Computed values

Crystal & Space group & Case & Theory & Surface ionization energy calculated with the slab's functional [eV] & Surface electron affinity χ at the slab's level of theory [eV] \\
\hline
GaAlPSe & R$\bar{3}$m & (0001) facet & r2SCAN+rVV10 & 4.77 & 3.53 \\